First-principles data

* Sc4Ir2In in C2/m: DFT-LDA density of electronic states g(E) within roughly 0.4 eV on either side of the Fermi level 0.627 states/eV per atom
* Mn4ZrCaSi4 in P4/mmm, Ta substituting for Zr, on 1 of 4 sublattice sites: r²SCAN+rVV10 density of electronic states g(E) within roughly 0.4 eV on either side of the Fermi level 0.442 states/eV per atom, spin polarization around the Fermi energy -29.77 %, net spin magnetisation per cell 35.96 μ_B, largest local spin magnetic moment μ_spin 2.462 μ_B